First-principles data

crystal, symmetry, method, "CV,m at 50 K [J/(mol K)]", "CV,m at 100 K [J/(mol K)]", "CV,m at 200 K [J/(mol K)]", "CV,m at 298 K [J/(mol K)]", "CV,m at 600 K [J/(mol K)]", "CV,m at 1000 K [J/(mol K)]"
quadruple perovskite DyCu3Fe4O12, Im-3, r2SCAN+U, 46, 140, 296, 380, 464, 486